## TaNb(PO4)3 (R3c)
r2SCAN results
electron effective mass m*: 4.00 m_e

## Ba3GeO5 (P-43m)
r2SCAN+D3(BJ)-ATM results
electron effective mass m*: 0.42 m_e